{"formula": "SrCaCu10", "sg": "Pmmm", "xc": "r2SCAN meta-GGA", "calculated energy gap [eV]": 0.00}
{"formula": "Au2BiSb", "sg": "R-3m, No. 166", "xc": "r²SCAN+rVV10", "wavelength at the reflectance minimum [nm]": 610, "reflectance at the dip minimum [%]": 75}
{"formula": "Co2PdPt5", "sg": "I4/mmm, No. 139", "case": "uniaxially strained by +2.4% along [001], zero transverse strain", "xc": "GGA-PBEsol", "min. optical phonon freq. at Γ (imag. as negative) [1/cm]": 55.50}
{"formula": "V5Ru2", "sg": "C2/m", "xc": "r2SCAN meta-GGA", "average net Bader charge per V atom [e]": 0.57, "average net Bader charge per Ru atom [e]": -1.42}
{"formula": "ordered Ge0.5Si0.5O2", "sg": "P3_121, No. 152", "case": "(0001)-oriented surface, O termination above Si and, on the other side, O termination above Ge", "xc": "r2SCAN meta-GGA", "avg. surface energy γ_s [J/m2]": 1.33, "filled surface-state level above E_v [eV]": 1.74, "isotropic part of the mean tensile surface stress [N/m]": -1.8}
{"formula": "MgTi4Ni5", "sg": "P4/mmm, No. 123", "xc": "r2SCAN meta-GGA", "density of states at the Fermi level [per eV per atom]": 1.05}
{"formula": "barium hexafluoroplatinate (BaPtF6)", "sg": "R-3m, No. 166", "xc": "r2SCAN meta-GGA", "electron effective mass m_n* (density of states) [mₑ]": 8.7, "electron effective density of states (Nc) at 300 K [per cm³]": 6.5e+20, "energy separation between the two lowest conduction bands [eV]": 0.00, "effective mass of holes [mₑ]": 9.8, "DOS effective mass m*_DOS (holes) [mₑ]": 18, "valence band effective density of states N_v at 300 K [per cm³]": 1.9e+21}
{"formula": "Ti2ZnAl", "sg": "P4/mmm, No. 123", "xc": "r2SCAN meta-GGA", "Ti–Zn nearest-neighbor distance [angstrom]": 2.78, "shortest Al–Al distance [angstrom]": 2.80}
{"formula": "sodium disulfide (NaS)", "sg": "I4/mmm, No. 139", "xc": "HSE06 hybrid DFT", "remark": "doubtful", "directionally averaged hole effective mass (harmonic mean) [mₑ]": 1.045}
{"formula": "YPt4Ag", "sg": "F-43m", "xc": "r2SCAN meta-GGA", "ε′(633 nm)": -2.4, "imaginary permittivity ε″ at 633 nm": 19}
{"formula": "GdMgPd", "sg": "P-62m, No. 189", "xc": "r2SCAN meta-GGA", "imaginary part of the interband dielectric function at 3 eV": 8.5, "imaginary part of the interband dielectric function at 5 eV": 5.6}
{"formula": "YCoRhGe2", "sg": "I-4m2", "xc": "r2SCAN meta-GGA", "modulus of elasticity in shear [GPa]": 58.4, "modulus of elasticity [GPa]": 152, "Poisson ratio": 0.30, "ρ [g/cm³]": 7.82, "bulk modulus [GPa]": 127, "universal elastic anisotropy index": 0.17}
{"formula": "BaN", "sg": "C2/m, No. 12", "xc": "r²SCAN+rVV10", "mean Bader basin volume V_Bader of Ba [Å3]": 29.7, "mean Bader basin volume V_Bader of N [Å3]": 18.2}
{"formula": "Gd2HfO5", "sg": "C2/c, No. 15", "xc": "r2SCAN meta-GGA", "one-dimensional rms displacement of Gd atoms at 0 K [angstrom]": 0.032, "one-dimensional rms displacement of Hf atoms at 0 K [angstrom]": 0.029, "one-dimensional rms displacement of O atoms at 0 K [angstrom]": 0.059}
{"formula": "MnFeNi4Ga2", "sg": "P4/mmm, No. 123", "xc": "PBEsol+SOC", "maximum local spin moment [μ_B]": 3.307, "maximum absolute local orbital moment [μ_B]": 0.062}
{"formula": "L12 PdCu3", "sg": "Pm-3m, No. 221", "case": "uniaxially strained by +1.5% along [110], zero transverse strain", "xc": "GGA-PBEsol", "elastic strain energy [meV/atom]": 2.004, "uniaxial tensile stress (negative in compression) [GPa]": 3.805}
{"formula": "NbRuMo", "sg": "P3m1", "xc": "r2SCAN meta-GGA", "electronic density of states near the Fermi level (within about 0.2 eV) [states/eV per atom]": 1.188, "mean carrier speed at the Fermi energy [10⁵ m/s]": 3.877, "direction-averaged ω_p [eV]": 6.633, "ħω_p,ab [eV]": 6.384, "c-axis Drude plasma frequency [eV]": 7.105, "ρ_0λ averaged over transport directions [10⁻¹⁶ Ω m²]": 5.866}
{"formula": "TaRh", "sg": "Cmcm, No. 63", "xc": "PET-MAD-S 1.6 (machine-learned potential)", "min. optical phonon freq. at Γ (imag. as negative) [1/cm]": 93.22}
{"formula": "Ba2Ca2BiAsO", "sg": "I4mm", "xc": "GW (G₀W₀@r²SCAN)", "calculated energy gap [eV]": 1.28}
{"formula": "BiAuSeS", "sg": "R3m, No. 160", "xc": "r²SCAN+rVV10", "stiffness matrix element C11 [GPa]": 51.4, "stiffness matrix element C12 [GPa]": 31.8, "stiffness matrix element C13 [GPa]": 55.5, "stiffness matrix element C33 [GPa]": 159, "stiffness matrix element C44 [GPa]": 1.0, "stiffness matrix element C14 [GPa]": 2.7}
{"formula": "amorphous SiO2/largely crystalline HfO2 with an oxide layer of 50% B and 50% Mo", "xc": "r²SCAN with HSE06's opening", "remark": "a learned potential made the glass", "calculated band gap of the slab [eV]": 3.243}
{"formula": "interface of InP0.25As0.75 with GaSb, strained to GaSb (110)", "xc": "HSE06+SOC", "conduction-band offset (GaSb minus InP0.25As0.75) [eV]": 0.862, "valence-band offset (InP0.25As0.75 minus GaSb) [eV]": -0.660, "calculated band gap E_g of InP0.25As0.75 [eV]": 0.391, "calculated band gap E_g of GaSb [eV]": 0.593}
{"formula": "BaMo(BO3)2", "sg": "P-1", "xc": "r²SCAN+U", "occupation n_5p per Ba atom": 5.9, "occupied Ba 5p band center relative to the valence band maximum [eV]": -11.54, "occupation n_4d per Mo atom": 3.7, "occupied Mo 4d band center relative to the valence band maximum [eV]": -3.73, "occupation n_2p per B atom": 1.0, "occupied B 2p band center relative to the valence band maximum [eV]": -5.58}
{"formula": "hexagonal NbB2 (10-11) with an α-Co2Si (001) overlayer", "xc": "r²SCAN+rVV10", "work of separation W_sep [J/m2]": 3.79, "shortest interfacial contact distance [angstrom]": 1.96, "Φ(Co2Si) − Φ(NbB2) [eV]": 0.243}